Simulation summary

Ia-3d Y3Al5O12(110) on Fm-3m BaF2(110) | r2SCAN+rVV10 | shortest distance across: 1.78 Å
Au2InSn2 (space group P21/m) | r²SCAN | electrons per atom (filled shells, Sn 5s): 1.7 | band centre from the Fermi level (filled shells, Sn 5s): -6.81 eV | electrons per atom (filled shells, Sn 5p): 2.4 | band centre from the Fermi level (filled shells, Sn 5p): -3.40 eV
Gd2SiO4Te (space group Pbcm), at a temperature of 600 K | r²SCAN | lattice thermal conductivity: 1.4 W/(m K) | isotopically pure lattice thermal conductivity: 1.4 W/(m K) | lattice thermal conductivity in 100 nm grains: 1.3 W/(m K) | lattice thermal diffusivity: 0.56 mm²/s | isochoric heat capacity: 2.50 MJ/(m³ K) | heat capacity weighted anharmonic linewidth percent of frequency: 3.9
W3Mo (space group P4/mmm) | PBEsol+SOC | plasma energy: 7.2 eV | root mean square Fermi speed: 0.83 ×10⁶ m/s | states of both spins at Fermi level: 0.44 per eV per atom | electron phonon coupling lambda: 0.30 | transport electron phonon coupling: 0.28 | phonon energy below which half of the transport coupling lies: 21 meV
ordered CoGa0.8Al0.2 (space group P4/mmm), +1.5% uniaxial deformation along [110], cell otherwise fixed | GGA-PBEsol | energy relative to the unstrained cell: 2.771 meV/atom | uniaxial stress, positive in tension: 4.898 GPa
Ba2SrCaTe4 (space group P2/m) | HSE | calculated band gap: 2.3 eV
V5W3 (110) surface (space group Cmmm), terminated by 2 V, with VW beneath | r²SCAN | work function: 3.7 eV
Ca2MgCrN4 (space group Pmn2_1) | r²SCAN | energy above hull: 106 meV/atom | cohesive energy: 4.54 eV/atom | density: 3.07 g/cm³
P6_3mc AlN(10-10)/F-43m BP(100) | r2SCAN+rVV10 | work of separation: 2.39 J/m² | shortest distance across: 1.41 Å | interface dipole: -0.800 eV
SnWF5 (space group C2/c) | r2SCAN+U | mean spins with what they induce (W): 3 μB
Ti2RhC (space group R-3m) | r2SCAN+SOC (remark: doubtful: it includes the strain energy of another functional's geometry) | formation energy: -0.8 eV per atom
UPt4Au (space group F-43m) | r²SCAN | calculated band gap with spin-orbit coupling: 0.00 eV; vs measured: band gap 0 eV (a metal, no gap)
BiSb3SeTe5 (space group Imm2) | SevenNet-0 (machine-learned potential) (remark: doubtful: the cell and its end members may not have kept one structure) | energy of mixing from Sb4SeTe5 and Bi4SeTe5 in the Imm2 structure: -1.445 meV/atom
Mn2ScInO6 (space group R3) | r2SCAN+U | mean phonon frequency (Mn): 268 cm-1 | mean phonon frequency (Sc): 280 cm-1 | mean phonon frequency (In): 166 cm-1 | mean phonon frequency (O): 418 cm-1
Na2CaHfH8 (space group I-4) | r²SCAN | formation energy: -0.4 eV per atom
Ba4Cu (space group Pm-3m) | r²SCAN | lowest optical phonon at the zone centre (negative if imaginary): 38.17 cm⁻¹
ordered Mg0.8Cd0.2Te (space group I-4m2) | PET-OMAD-S (machine-learned potential) | bulk modulus: 39 GPa
NaAl(AsO4)F (space group C2/c) | r²SCAN | vibrational free energy (50 K): 77 meV/atom | vibrational free energy (100 K): 76 meV/atom | vibrational free energy (200 K): 69 meV/atom | vibrational free energy (298 K): 55 meV/atom | vibrational free energy (600 K): -22 meV/atom | vibrational free energy (1000 K): -178 meV/atom
Na3Ce2ThS6 (space group C2/m) | r²SCAN | nearest neighbours (Th–S): 2.81 Å | nearest neighbours (Ce–S): 2.89 Å | nearest neighbours (Na–S): 2.93 Å
P6_3/mmc NiAs(10-10)/P-3c1 Mg4Nb2O9(0001) | r2SCAN+rVV10 | shortest distance across: 2.75 Å | interface dipole: 0.14 eV
AlB2-type TiB2 | r²SCAN | thermal expansion at 300 K (a): 3.8 ppm/K | thermal expansion at 300 K (b): 3.8 ppm/K | thermal expansion at 300 K (c): 7.4 ppm/K; vs measured: linear thermal expansion coefficient 6.6 10⁻⁶/K (hexagonal, in the basal plane, 298 to 1273 K), linear thermal expansion coefficient 8.6 10⁻⁶/K (hexagonal, along c, 298 to 1273 K)
MnOsSb2O6 (space group P2_1/c) | r2SCAN+U | site moments (Mn): 4.22 μB | site moments (Os): -0.91 μB
P-4m2 InGaP2(112) [zincblende (110)] grown on P-4m2 Si3Ge(112) [diamond structure (110)] | r2SCAN+rVV10 with HSE06 band edges (remark: not checked against measurements) | valence offset (film less substrate): -0.47 eV | conduction offset (film less substrate): 0.49 eV
CuPt-ordered In0.5Ga0.5As (space group R3m) | r2SCAN+rVV10 | energy above hull: 34 meV/atom | cohesive energy: 3.32 eV/atom | density: 5.49 g/cm³